Computed values

[r2SCAN] Au-Pd-Sn-Bi compound Au₂Pd₂SnBi in Cmcm: cell volume = 480.4 Å³, number of atoms in the cell = 24
[PBE] Pa-Ru compound PaRu₃ in Pm-3m: volume of the unit cell (Z = 1) = 65.84 Å³, volume per atom = 16.46 Å³